DFT results

We ran DFT (r2SCAN) on Ti4Mo2Au3C3 (C2/c, No. 15) and found that its energy above the ground-state hull is 71 meV atom⁻¹, its atomization energy per atom is 5.81 eV atom⁻¹, its Fermi-level density of states is 0.46 per eV per atom, its Sommerfeld constant without mass enhancement is 13.1 mJ/(mol K²), its density ρ is 10.14 g cm⁻³ and its ΔEf with SOC is -0.562 eV atom⁻¹.
We ran DFT (r2SCAN) on Ca5Zn4Ge (P4/mmm) and found that its energy above the ground-state hull is 109 meV atom⁻¹, its atomization energy per atom is 2.32 eV atom⁻¹, its Fermi-level density of states is 0.59 per eV per atom, its Sommerfeld constant without mass enhancement is 13.9 mJ/(mol K²) and its density ρ is 3.67 g cm⁻³.
We ran DFT (r2SCAN) on Zr5AgIn4 (P4/mmm, No. 123) and found that its energy above the ground-state hull is 20 meV atom⁻¹, its atomization energy per atom is 4.44 eV atom⁻¹, its Fermi-level density of states is 0.57 per eV per atom, its Sommerfeld constant without mass enhancement is 13.4 mJ/(mol K²) and its density ρ is 7.91 g cm⁻³.
When Sr3Pt2Ge2 (Immm, No. 71) is calculated with DFT (r2SCAN), the energy above the ground-state hull is 86 meV atom⁻¹, the atomization energy per atom is 4.33 eV atom⁻¹, the Fermi-level density of states is 0.66 per eV per atom, the Sommerfeld constant without mass enhancement is 10.85 mJ/(mol K²), the density ρ is 7.14 g cm⁻³ and the ΔEf with SOC is -0.803 eV atom⁻¹.
When Au2PoS (Cm) is calculated with r2SCAN+rVV10, the energy above the ground-state hull is 46 meV atom⁻¹, the atomization energy per atom is 3.29 eV atom⁻¹, the Fermi-level density of states is 0.14 per eV per atom, the Sommerfeld constant without mass enhancement is 1.28 mJ/(mol K²), the density ρ is 10.79 g cm⁻³ and the ΔEf with SOC is 0.045 eV atom⁻¹.
We ran DFT (r2SCAN) on Mg2Cu2Ge (C2/c, No. 15) and found that its energy above the ground-state hull is 95 meV atom⁻¹, its atomization energy per atom is 3.16 eV atom⁻¹, its Fermi-level density of states is 0.25 per eV per atom, its Sommerfeld constant without mass enhancement is 2.90 mJ/(mol K²) and its density ρ is 5.19 g cm⁻³.
When TiMnSi2 (Pbam, No. 55) is calculated with DFT (r2SCAN), the energy above the ground-state hull is 0.0 meV atom⁻¹, the atomization energy per atom is 4.89 eV atom⁻¹, the Fermi-level density of states is 0.31 per eV per atom, the Sommerfeld constant without mass enhancement is 2.92 mJ/(mol K²) and the density ρ is 5.01 g cm⁻³.
When CoNiAs (Amm2) is calculated with DFT (r2SCAN), the energy above the ground-state hull is 112 meV atom⁻¹, the atomization energy per atom is 4.19 eV atom⁻¹, the Fermi-level density of states is 0.34 per eV per atom, the Sommerfeld constant without mass enhancement is 2.37 mJ/(mol K²) and the density ρ is 8.73 g cm⁻³.
When Ti6Co5Cu (Immm, No. 71) is calculated with DFT (r2SCAN), the energy above the ground-state hull is 27 meV atom⁻¹, the atomization energy per atom is 4.97 eV atom⁻¹, the Fermi-level density of states is 0.64 per eV per atom, the Sommerfeld constant without mass enhancement is 18.0 mJ/(mol K²) and the density ρ is 6.60 g cm⁻³.
We ran DFT (r2SCAN) on LaNi4Ag (P-6m2) and found that its energy above the ground-state hull is 117 meV atom⁻¹, its atomization energy per atom is 4.35 eV atom⁻¹, its Fermi-level density of states is 0.85 per eV per atom, its Sommerfeld constant without mass enhancement is 12.06 mJ/(mol K²) and its density ρ is 8.64 g cm⁻³.
When Sc6AuAl3 (P21/m) is calculated with DFT (r2SCAN), the energy above the ground-state hull is 61 meV atom⁻¹, the atomization energy per atom is 4.29 eV atom⁻¹, the Fermi-level density of states is 0.65 per eV per atom, the Sommerfeld constant without mass enhancement is 15.4 mJ/(mol K²), the density ρ is 4.42 g cm⁻³ and the ΔEf with SOC is -0.467 eV atom⁻¹.
We ran DFT (r2SCAN) on La2Ga3 (Cmcm, No. 63) and found that its energy above the ground-state hull is 0.0 meV atom⁻¹, its atomization energy per atom is 4.04 eV atom⁻¹, its Fermi-level density of states is 0.47 per eV per atom, its Sommerfeld constant without mass enhancement is 5.50 mJ/(mol K²) and its density ρ is 6.31 g cm⁻³.
We ran DFT (r2SCAN) on W4Mo5Cr (P4/mmm, No. 123) and found that its energy above the ground-state hull is 61 meV atom⁻¹, its atomization energy per atom is 6.30 eV atom⁻¹, its Fermi-level density of states is 0.52 per eV per atom, its Sommerfeld constant without mass enhancement is 12.3 mJ/(mol K²), its density ρ is 13.69 g cm⁻³ and its ΔEf with SOC is 0.061 eV atom⁻¹.
We ran r2SCAN+rVV10 on Ca2LaScSe4 (P2/m, No. 10) and found that its energy above the ground-state hull is 88 meV atom⁻¹, its atomization energy per atom is 5.08 eV atom⁻¹, its Fermi-level density of states is 0.47 per eV per atom, its Sommerfeld constant without mass enhancement is 8.88 mJ/(mol K²) and its density ρ is 4.84 g cm⁻³.
When Hf3Sn (P63/mmc) is calculated with DFT (r2SCAN), the energy above the ground-state hull is 36 meV atom⁻¹, the atomization energy per atom is 5.84 eV atom⁻¹, the Fermi-level density of states is 0.68 per eV per atom, the Sommerfeld constant without mass enhancement is 6.40 mJ/(mol K²), the density ρ is 12.65 g cm⁻³ and the ΔEf with SOC is -0.253 eV atom⁻¹.
We ran DFT (r2SCAN) on V6NiPd (Pm-3, No. 200) and found that its energy above the ground-state hull is 15 meV atom⁻¹, its atomization energy per atom is 4.75 eV atom⁻¹, its Fermi-level density of states is 0.94 per eV per atom, its Sommerfeld constant without mass enhancement is 17.68 mJ/(mol K²) and its density ρ is 7.42 g cm⁻³.